Calculated properties

trigonal LaFePoO6 (space group P-31c, #163) was studied in r2SCAN+U, where its enthalpy of formation equals -1.94 eV per atom.

Within r²SCAN, monoclinic Cs2Ag(CO3)2 (space group C2/m, #12) is found to have an n-type DOS effective mass of 6.8 m₀, an effective density of states in the conduction band at 300 K of 4.4e+20 cm⁻³, a gap to the next-higher conduction band in the same spin channel of 3.69 eV, an effective mass of holes of 0.46 m₀, a valence band DOS mass of 6.0 m₀ and an effective density of states in the valence band at 300 K of 3.7e+20 cm⁻³.

monoclinic SrGa2As2 (space group P21/c, #14) was studied in r2SCAN+rVV10, where its shear modulus G equals 29 GPa and its Young modulus equals 72 GPa.

Within MACE-MPA-0 (machine-learned potential), TaTi2N3 (space group P63mc) is found to have a Voigt–Reuss–Hill shear modulus of 55.24 GPa, a Young's modulus (Voigt–Reuss–Hill average) of 153.2 GPa, a c11 of 309.0 GPa, a c12 of 192.8 GPa, a c13 of 196.4 GPa and a c33 of 252.8 GPa.

Within r2SCAN+rVV10, monoclinic SnGeO3 (space group P21/c, #14) (remark: has imaginary modes; without LO-TO splitting) is found to have a top zone-centre optical mode of 816 cm-1.

A (110)-oriented surface of cubic Sr11In3Al4 (space group Fm-3m, #225) (terminated by 2 In over 2 Sr and 5 Sr) was studied in r²SCAN, where its surface energy per unit area equals 0.51 J/m2.

Within Eliashberg theory (on r2SCAN's linear response, with PBEsol's spin-orbit correction), Th2IrAu (space group R-3m) is found to have a λ × mean-squared phonon energy from r2SCAN (SOC correction included, if any) of 40 meV² and a logarithmic average phonon frequency ω_log in r2SCAN, including any spin-orbit correction of 6.0 meV.

Within r2SCAN+rVV10, the BeSe(110)/Y2O3(110) interface is found to have an interfacial work of separation of 1.91 J/m2, a minimum interfacial distance of 1.53 angstrom and an interfacial dipole of 3.00 eV.

Within HSE06 + SOC, electrons in C14H16N14Zn (space group C2/m) is found to have a 600 K Seebeck coefficient when doped to 1e+18 carriers per cubic centimeter of -663 uV/K, a 600 K Seebeck coefficient when doped to 1e+19 carriers per cubic centimeter of -465 uV/K, a 600 K Seebeck coefficient when doped to 1e+20 carriers per cubic centimeter of -269 uV/K and a 600 K Seebeck coefficient when doped to 1e+21 carriers per cubic centimeter of -87 uV/K.

Within r2SCAN+U, Mn15O28 (space group P-1) is found to have an effective density of states in the valence band at 300 K of 4e+20 cm⁻³, a valence-band separation Ev1 − Ev2 within the VBM spin channel of 0.03 eV and a magnitude of the VBM offset between spin channels of 1.56 eV.

Within PET-OMat-S (machine-learned potential), cubic MgHf3N (space group Pm-3m, #221) is found to have a K0 of 139 GPa.

cubic Tb3Al (space group Pm-3m, #221) was studied in r²SCAN, where its elastic constant C11 equals 88.7 GPa, its elastic constant C12 equals 32.7 GPa and its elastic constant C44 equals 41.3 GPa.

Within r2SCAN+rVV10, orthorhombic Sn2Se2S (space group Cmc21, #36) is found to have an average Bader charge of Sn of 1.08 e, an average Bader charge of Se of -0.63 e and an average Bader charge of S of -0.91 e.

Within GGA-PBEsol, monoclinic HgIn2TeSe3 (space group Cm, #8) is found to have an atomic volume of 30.0 Å^3/atom.

monoclinic Li4NiMoO6 (space group C2, #5) was studied in r2SCAN+U, where its effective density of states in the valence band at 300 K equals 8.1e+19 cm⁻³, its valence-band separation Ev1 − Ev2 within the VBM spin channel equals 0.10 eV and its magnitude of the VBM offset between spin channels equals 0.49 eV.

monoclinic HfZr2VTe8 (space group C2/m, #12) was studied in r2SCAN+rVV10, where its V-site bond length averaged over the 6 nearest neighbours equals 2.786 angstrom.

triclinic TeS2O8 (space group P-1, #2) was studied in HSE06, where its theoretical smallest valence-to-conduction band separation at the same k-point equals 5.59 eV and its bandgap calculated with spin–orbit coupling (SOC) equals 5.28 eV.

RbCaAlTe3 (space group Cmcm) was studied in r2SCAN+rVV10, where its electron effective mass along the a axis equals 0.16 m₀, its c-axis electron effective mass equals 0.66 m₀ and its conduction-band effective mass along b equals 1.4 m₀.

cubic Ba4SrSb3O12 (space group Im-3m, #229) was studied in r²SCAN, where its imaginary dielectric function ε2 (interband only) at 3 eV equals 0.09 and its imaginary dielectric function ε2 (interband only) at 5 eV equals 1.7.

tetragonal Zr2Rh2Sn (space group P4/mbm, #127) was studied in r²SCAN, where its elastic constant C11 equals 214 GPa, its elastic constant C12 equals 126 GPa, its elastic constant C13 equals 131 GPa, its elastic constant C33 equals 217 GPa, its elastic constant C44 equals 62.1 GPa and its elastic constant C66 equals 51.8 GPa.

Within r²SCAN, tetragonal Ge3SiO8 (space group P-421m, #113) is found to have a STH level depth of 0.66 eV and an energy gain upon hole self-trapping of 0.09 eV.

hexagonal Cu3Sn (space group P63/mmc, #194) was studied in WC (remark: doubtful), where its density of states within about 0.2 eV of the Fermi energy equals 0.291 states/eV per atom.

Within PBEsol+SOC, a bromine atom occupying a tellurium lattice site (BrTe) (site 2 of 2) in hexagonal ScTe (space group P63/mmc, #194) (site fraction 1/16) is found to have an energy of substitution of 0.69 eV.

A (10-10)-oriented surface of hexagonal TiNb3S6 (space group P6322, #182) (terminated by a half-occupied layer of Nb2S4 over TiNb2S4) was studied in r²SCAN, where its isotropic surface stress f (tensile positive) equals 0.8 N/m.